Crystal	Symmetry	Method	Result
CoRuS4	P21/c	r2SCAN meta-GGA	elastic constant (C46) -5.6 GPa
Sc5HfIn6	Immm	r2SCAN meta-GGA	elastic constant (C44) 65.0 GPa; elastic constant (C55) 37.8 GPa; elastic constant (C66) 64.7 GPa
CuAuSi2	P2/m	r2SCAN meta-GGA	elastic constant (C11) 114 GPa; elastic constant (C12) 59.5 GPa; elastic constant (C13) 72.1 GPa; elastic constant (C22) 305 GPa; elastic constant (C23) 109 GPa; elastic constant (C33) 176 GPa
luberoite (Pt5Se4)	-	r2SCAN meta-GGA	elastic constant (C44) 59.0 GPa; elastic constant (C55) 40.3 GPa; elastic constant (C66) 98.0 GPa; elastic constant (C15) 2.4 GPa; elastic constant (C25) 4.7 GPa; elastic constant (C35) 2.3 GPa
MgGa2S4	C2/c	r2SCAN meta-GGA	elastic constant (C11) 63.6 GPa; elastic constant (C12) 26.0 GPa; elastic constant (C13) 17.9 GPa; elastic constant (C22) 105 GPa; elastic constant (C23) 34.9 GPa; elastic constant (C33) 116 GPa
Y8Ni2S	C2/m	r2SCAN meta-GGA	elastic constant (C11) 88.0 GPa; elastic constant (C12) 24.8 GPa; elastic constant (C13) 33.0 GPa; elastic constant (C22) 109 GPa; elastic constant (C23) 41.6 GPa; elastic constant (C33) 73.2 GPa
Sc6Ag5Ga	Cmmm	r2SCAN meta-GGA	elastic constant (C44) 53.1 GPa; elastic constant (C55) 53.8 GPa; elastic constant (C66) 23.3 GPa
YInGeS4	P21	r2SCAN+rVV10	elastic constant (C44) 12.0 GPa; elastic constant (C55) 14.2 GPa; elastic constant (C66) 17.1 GPa; elastic constant (C15) -10.4 GPa; elastic constant (C25) 1.9 GPa; elastic constant (C35) 1.6 GPa
C11H9CuN2O6P	P-1	r2SCAN+rVV10	elastic constant (C45) -1.3 GPa; elastic constant (C46) -0.4 GPa; elastic constant (C56) 2.8 GPa
huntite-type YbAl3(BO3)4	-	r2SCAN meta-GGA	elastic constant (C11) 407 GPa; elastic constant (C12) 226 GPa; elastic constant (C13) 96.6 GPa; elastic constant (C33) 278 GPa; elastic constant (C44) 71.1 GPa; elastic constant (C14) 32.1 GPa
Ca5Te4S	Immm	r2SCAN+rVV10	elastic constant (C44) 22.4 GPa; elastic constant (C55) 42.9 GPa; elastic constant (C66) 22.9 GPa
C2H3CuN4S	P21/c	r2SCAN+rVV10	elastic constant (C46) 6.1 GPa
BaAgCrTe3	P21/m	r2SCAN+rVV10	elastic constant (C46) -2.9 GPa
Ti6Ni7Ga16	Fm-3m	r2SCAN meta-GGA	elastic constant (C11) 216 GPa; elastic constant (C12) 97.1 GPa; elastic constant (C44) 95.5 GPa
La3Fe2Sn4	C2/m	r2SCAN meta-GGA	elastic constant (C46) 2.5 GPa
Lu2Ni3Si5	Ibam	r2SCAN meta-GGA	elastic constant (C11) 231 GPa; elastic constant (C12) 123 GPa; elastic constant (C13) 104 GPa; elastic constant (C22) 242 GPa; elastic constant (C23) 96.7 GPa; elastic constant (C33) 224 GPa